DFT results

Within PBEsol, RhAg4 (I4/m) (-2.4% uniaxial strain along [001]) is found to have an electronic density of states near the Fermi level (within about 0.2 eV) of 0.481 states/eV per atom, a strain energy per atom of 2.029 meV atom⁻¹ and an applied uniaxial stress (σ > 0 for tension) of -1.585 GPa.
YTiCu2 (P4/mmm) was studied in r2SCAN, where its electronic density of states near the Fermi level (within about 0.2 eV) equals 0.869 states/eV per atom, its mean carrier speed at the Fermi energy equals 2.988 10⁵ m/s, its degree of spin polarisation around EF equals 36.32 %, its largest local magnetic moment (spin contribution) equals 0.522 μB, its isotropically averaged Drude plasma energy equals 4.107 eV and its ħω_p,ab equals 4.485 eV.